First-principles data

PET-OMat-S (machine-learned potential) run on ZnCuPtSr (No. 160), under uniaxial strain of +2.4% in the [1-100] direction, other dimensions fixed finished: lowest optical phonon at the zone centre (negative if imaginary) = 61.58 cm⁻¹
hybrid DFT (HSE06) run on ReGd3O7 (No. 63) finished: calculated band gap = 1.63 eV
r²SCAN+rVV10 run on NbNi2Se3 (P21/m) finished: mean Bader charge (Ni) = 0.12 e, mean Bader charge (Nb) = 1.51 e, mean Bader charge (Se) = -0.58 e
hybrid DFT (HSE06) run on Al7BN8 (No. 8), Cr_Al, on the 4b lattice site at 0.34, 0.24, 0.17 finished: emission width at 300 K (electron capture at charge +1) = 0.73 eV
MACE-MPA-0 (machine-learned potential) run on Ir3Ru2NiSc6 (No. 12) finished: shear modulus (Hill average) = 71.59 GPa, Young's modulus (Hill average) = 186.0 GPa, highest zone-centre vibration of the computed cell = 262.9 cm⁻¹, energy of mixing from Sc2RuIr and Sc2NiIr in the P4/mmm structure = -7.605 meV/atom, Poisson's ratio (Hill average) = 0.299, longitudinal speed of sound in a polycrystal = 5.186 km/s
DFT (r2SCAN) run on La4N2S3 (No. 58), 600 K finished: frequency below which heat is carried in 100 nm grains (50%) = 58 cm-1, frequency below which heat is carried in 100 nm grains (90%) = 233 cm-1
DFT (PBEsol) run on A15 Mo3Ge (No. 223) finished: volume = 14.7 Å³ per atom
r²SCAN + spin-orbit coupling run on Ca5Si2N6 (No. 12), p-type transport finished: Seebeck coefficient at 300 K (doping 1e+18 per cm³) = 627 μV/K, Seebeck coefficient at 300 K (doping 1e+19 per cm³) = 429 μV/K, Seebeck coefficient at 300 K (doping 1e+20 per cm³) = 236 μV/K, Seebeck coefficient at 300 K (doping 1e+21 per cm³) = 80 μV/K
hybrid DFT (HSE06) run on 4H-silicon carbide (No. 186), Be_Si–P_Si center finished: binding energy (positive if they attract) (Fermi level at the valence band's top) = 0.23 eV, binding energy (positive if they attract) (Fermi level at mid-gap) = 1.00 eV, binding energy (positive if they attract) (Fermi level at the conduction band's bottom) = 1.00 eV, binding energy (positive if they attract) (between neutral defects) = 3.37 eV
DFT (r2SCAN) run on PdNi2P (No. 63) finished: net moment = 0.00 μB per atom
HSE06+D3 run on chalcostibite copper antimony disulfide finished: calculated least direct gap = 1.88 eV [experiment: smallest direct gap = 1.6 eV (300 K, optical absorption)]
DFT (r2SCAN) run on AgPt2V (No. 123) finished: largest spin moment within a sphere = 1.27 μB
DFT (r2SCAN) run on Ni3GeS4 (No. 5) finished: energy above hull = 54 meV/atom, cohesive energy = 4.11 eV/atom, density = 4.58 g/cm³
r²SCAN with HSE06 band edges run on ordered Ga0.25Al0.75N (No. 31), C_N, Wyck. 2a, frac. coords. 0 0.17 0.39 finished: zero phonon line (electron capture at charge 0) = 3.29 eV, relaxation energy (electron capture at charge 0) = 0.73 eV, mean phonon energy (electron capture at charge 0) = 76 meV, lower bound on the Huang Rhys factor (electron capture at charge 0) = 9.6, emission peak if radiative (electron capture at charge 0) = 2.56 eV
r²SCAN+rVV10 run on UHSBr (No. 160) finished: energy above hull = 95 meV/atom, cohesive energy = 4.56 eV/atom, density = 6.94 g/cm³, formation energy with spin-orbit coupling = -1.345 eV/atom
r²SCAN + spin-orbit coupling run on Ti6FeP2 (P-62m) finished: orbital moments (spins along b, Fe) = 0.007 μB